When Cs₃PbMn₂Cl₉ [P3̄m1] is calculated with HSE06, the computed band gap E_g is 4.38 eV. Experimentally, Al2O3 (corundum, R-3c) at ambient pressure has a refractive index of 1.76 (average value). We ran HSE06+BSE on theta-aluminium oxide (under 6 GPa) and found that its RI at 589 nm (incl. excitons) is 1.786. We ran PBEsol on MgPdCuGe [F4̄3m] and found that its bulk modulus K is 113 GPa. We ran vdW-DF-C09 on SrLi₆Zn₄ [P6̄m2] (fixed SrMg₆Zn₄ cell) and found that its density of states N(E) averaged over approximately E_F ± 0.4 eV is 0.496 states/eV per atom. We ran PBEsol on the neutral Cs vacancy (V_Cs) in Cs₂MgCdBi₂ [P4̄m2] (supercell size: 24 atoms) and found that its density of states N(E) averaged over approximately E_F ± 0.4 eV is 0.332 states/eV per atom. When pyrochlore bismuth pyrostannate [Fd3̄m] is calculated with revTPSS, the strong-absorption onset (α = 10 μm⁻¹) is 3.562 eV, the R(589 nm) is 19.39 %, the index of refraction n for 589 nm light is 2.574, the imaginary part of the refractive index at 589 nm is 0.000, the index of refraction n for 193 nm light is 1.834 and the imaginary part of the refractive index at 193 nm is 1.898. We ran r2SCAN on Y₂Co₃AlGe₄ [P4̄m2] and found that its Ge 4s orbital occupancy per atom is 1.3, its occupied Ge 4s band center relative to the Fermi level is -9.26 eV, its Ge 4p orbital occupancy per atom is 3.0 and its occupied Ge 4p band center relative to the Fermi level is -3.60 eV. When Li₂ZrBr₆ [P3̄1m] is calculated with r2SCAN+rVV10 shifted to the HSE06 gap, the real part of the refractive index at 589 nm with the electric field perpendicular to c is 2.08 and the n (E ∥ c, λ = 589 nm) is 2.06. We ran HSE06 on a Sc self-interstitial (Scᵢ) in scheelite-type scandium orthovanadate and found that its transition level ε(2+/3+) measured from the VBM is 1.64 eV, its transition level ε(2+/3+) measured down from the CBM is 2.34 eV, its transition level ε(0/2+) measured from the VBM is 2.45 eV and its transition level ε(0/2+) measured down from the CBM is 1.53 eV. We ran r2SCAN on Ag3RhF6 [Fmmm] and found that its cell volume per atom is 15.1 Å³/atom. We ran HSE06 + spin-orbit coupling on hole-type charge carriers in SrCuAs [P6₃/mmc] and found that its maximum PF/τ at 300 K is 4.1 ×10¹⁰ W/(m K² s), its maximum PF/τ at 600 K is 13 ×10¹⁰ W/(m K² s) and its maximum PF/τ at 900 K is 25 ×10¹⁰ W/(m K² s). When La2YRh2 [P4/mbm] is calculated with r2SCAN, the Rh 4d orbital occupancy per atom is 8.4 and the occupied Rh 4d band center relative to the Fermi level is -2.28 eV. When Sc₃Al₅O₁₂ [Ia3̄d] (at T = 600 K) is calculated with r2SCAN, the cubic anharmonicity of the forces at classical thermal amplitudes as a percentage of the harmonic term is 18, the percent of heat-carrying phonon scattering due to four-phonon processes is 8 and the percent of lattice heat conduction due to interband phonon tunneling is 54. When SrFe₂(PO₄)₂ [P2₁/c] is calculated with HSE06, the clamped-ion dielectric permittivity ε(∞) is 2.93, the n is 1.71, the optical anisotropy Δn is 0.029, the reflectivity below the band gap is 0.069 and the electronic contribution to the polarizability is 15.0 Å³ per formula unit. When holes in ZrAsO4 [Cm] is calculated with HSE06 + spin-orbit coupling, the Seebeck coefficient α for a doping density of 1e+18/cm³ at 300 K is 710 μV K⁻¹, the Seebeck coefficient α for a doping density of 1e+19/cm³ at 300 K is 512 μV K⁻¹, the Seebeck coefficient α for a doping density of 1e+20/cm³ at 300 K is 315 μV K⁻¹ and the Seebeck coefficient α for a doping density of 1e+21/cm³ at 300 K is 129 μV K⁻¹. When Sr₂YGeS₅ [Cmc2₁] is calculated with r2SCAN, the mean Bader charge on strontium atoms is 1.57 e, the mean Bader charge on yttrium atoms is 2.02 e, the mean Bader charge on germanium atoms is 1.07 e and the mean Bader charge on sulfur atoms is -1.25 e.